Computed values

## Mn5Ga2Al in I4/mmm
r²SCAN results
remark: not the ground state; doubtful: it relaxed to a cell whose proportions differ from the given one's by over 8%
lowest Γ-point phonon frequency excluding acoustic modes (imaginary reported as negative): 142.4 1/cm

## LaFeBN in P4/nmm
r²SCAN results
ε2^inter(3 eV): 9.5
ε2^inter(5 eV): 5.5

## PtTeO3 in P21/m
mBJ results
directional harmonic mean hole mass ⟨1/mh*⟩⁻¹: 1.802 m0

## Ag2MnGaSe4 in Fmm2
PBEsol results
density of states N(E) averaged over approximately EF ± 0.4 eV: 0.323 states/eV per atom
DOS spin polarization near EF: 75.09 %
highest spin moment of any atom: 3.823 Bohr magnetons
ΔE vs. I-4 order: 12.30 meV atom⁻¹

## Ta2NbPO10 in Cm, on the lattice of Ta2NbVO10
SCAN results
directional harmonic mean hole mass ⟨1/mh*⟩⁻¹: 1.846 m0

## iron monoboride in Cmcm, neutral boron vacancy defect, B-rich
r²SCAN results
E_f: 0.74 eV

## trigonal Pr2O2Se(0001)/trigonal Te(10-10) interface
r²SCAN+rVV10 results
work per unit area to separate the interface into two free surfaces: 0.41 J m-2
shortest interfacial contact distance: 2.59 angstrom
dipole-induced potential shift at the interface: -0.45 eV

## TaPdCu in P-6m2
r²SCAN results
absorption cross section per unit volume of a small sphere in water from 400 to 700 nm: 11 μm²/μm³
absorption cross section per unit volume of a small sphere in water from 700 to 1350 nm: 5.9 μm²/μm³

## MgAlO(PO4) in P21/c
r²SCAN results
remark: without LO-TO splitting
highest-frequency Γ mode without LO–TO splitting: 1218 1/cm

## hexagonal C(0001) on a monoclinic TiS3(001) substrate
r²SCAN+rVV10 with HSE06 band edges results
remark: this method failed a lab check: a barrier's change between two metals on one substrate
Schottky barrier to the conduction band: 0.34 eV
Schottky barrier to the valence band: 0.75 eV

## Hf5RhRu4 in P4/mmm, -2% biaxial strain in the (001) plane
r²SCAN results
lattice constant a: 3.172 angstrom
lattice constant c: 16.33 angstrom
theoretical density: 14.15 g/cm^3
mean nearest-neighbour distance: 2.765 angstrom
minimum distance from Rh to its nearest neighbors: 2.791 angstrom
maximum distance from Rh to its first-shell neighbors: 2.791 angstrom

## SrPtRuO6 in P312
r²SCAN results
EFG Vzz (Sr): -2.29 ×10²¹ V/m²
EFG asymmetry (Sr): 0.00
magnitude of the Sr quadrupole coupling constant: 16.9 MHz
highest Sr NQR frequency: 2.82 MHz
EFG Vzz (Ru): 2.03 ×10²¹ V/m²
EFG asymmetry (Ru): 0.00

## antimony(III) sulfide in C2/m
r²SCAN+rVV10 results
elastic tensor component C46: 0.7 GPa

## Sb2ScAlO6 in R3m, +1.5% shear strain between [1-100] and [0001]
revPBE0 results
calculated bandgap energy: 5.15 eV

## Sr2Sb2O7 in Imma
r²SCAN, of the electrons alone, at long wavelengths results
birefringence magnitude: 0.015
refractive index: 1.922

## MgV2Ru3 in P-3m1
r²SCAN+rVV10 results
weighted surface energy γ̄ (Wulff shape): 2.95 J m-2
flatness of the minimum-surface-energy crystal shape: 1.03
elongation of the Wulff polyhedron: 1
equilibrium crystal shape (ECS) sphericity Ψ: 0.97
formation energy E_f of 5 nm NPs: -0.010 eV/atom

## Sc3O in R-3c
PBEsol results
atomic volume: 17.2 Å^3/atom

## RbKCdTe in F-43m
HSE06 results
second-order elastic constant C44: 9.57 GPa
Hill-averaged Poisson ratio: 0.258
speed of sound (longitudinal, polycrystalline): 2.512 km s⁻¹
shear sound speed (polycrystalline): 1.435 km s⁻¹
ΘD (elastic): 139.3 K

## K2Zr(IO3)6 in R-3
r²SCAN results
effective mass of holes in the a–b plane: 6.3 m0
hole effective mass along the c axis: 2.5 m0

## Pu4As3P in Pm-3m
PBEsol results
density of states N(E) averaged over approximately EF ± 0.4 eV: 3.029 states/eV per atom
DOS spin polarization near EF: 96.52 %
highest spin moment of any atom: 4.628 Bohr magnetons

## Nb8Ni2PdSb4 in I-42m
r²SCAN results
intensity reflection coefficient at 450 nm: 53 %
intensity reflection coefficient at 550 nm: 54 %
intensity reflection coefficient at 633 nm: 54 %
intensity reflection coefficient at 650 nm: 54 %

## Mo2O4(P2O7) in Pnma, chlorine-on-oxygen substitution, site 4c at 0.05 0.25 0.08
r²SCAN with HSE06 band edges results
ZPL energy for hole capture by the 0 charge state: 2.69 eV
Franck–Condon shift for hole capture at charge 0: 0.80 eV
⟨ħω⟩ (h⁺ capture, initial q = 0): 96 meV
lower limit of the Huang-Rhys parameter for hole capture at q = 0: 8.3
classical barrier for nonradiative hole capture in charge state 0: 1.11 eV
photoluminescence peak energy for radiative recombination of a valence-band hole with the defect in charge state 0: 1.89 eV

## Ti6AgSn in P-6m2, 119Sn Mössbauer spectrum
r²SCAN results
Sn isomer shift relative to CaSnO3 or SnO2: 1.49 mm/s
quadrupole splitting (QS) at the Sn site: 0.12 mm/s
EFG Vzz (Sn): 1.25 ×10²¹ V/m²
EFG asymmetry (Sn): 0.99

## LaMgCu2 in P63/mmc
r²SCAN results
formation energy per atom: -0.15 eV/atom

## W2Mo4AlGa in P-1, P-1 order
SevenNet-0 (machine-learned potential) results
formation energy per atom: -0.21 eV/atom

## CoIrTe6 in R-3
r²SCAN results
⟨q_Bader⟩(Co): 0.10 e
⟨q_Bader⟩(Ir): -0.43 e
⟨q_Bader⟩(Te): 0.05 e

## Ag3TaS2Te2 in C2
PET-OMat-S (machine-learned potential) results
G_Hill: 9.84 GPa
Young's modulus (Voigt–Reuss–Hill average): 27.38 GPa
Hill-averaged Poisson ratio: 0.391
speed of sound (longitudinal, polycrystalline): 3.002 km s⁻¹
shear sound speed (polycrystalline): 1.271 km s⁻¹
ΘD (elastic): 140.8 K

## Bi2CrS4 in P3
r²SCAN+rVV10 results
calculated bandgap energy: 0.00 eV

## RhPdO2 in R-3m, -2% uniaxial strain along [11-20]
PET-OMat-S (machine-learned potential) results
lowest Γ-point phonon frequency excluding acoustic modes (imaginary reported as negative): 132.2 1/cm

## CaPd2As2P2 in Immm
PET-MAD-S 1.6 (machine-learned potential) results
atomic volume: 20.8 Å^3/atom

## SrHg2O2Cl2 in P21/c, praseodymium-on-mercury substitution, site 4e at 0.4 0.67 0.37
r²SCAN with HSE06 band edges results
remark: further charges may be stable
non-4f unpaired-electron count for net charge +1: 0.00
non-4f unpaired-electron count for net charge 0: 1

## Mg2Cd2Te3Se in C2, tellurium vacancy defect, site 2a at 0 0.26 0
DD-RSH-CAM results
remark: further charges may be stable
ε(2+/0) − Ev: 1.60 eV
Ec − ε(2+/0): 1.27 eV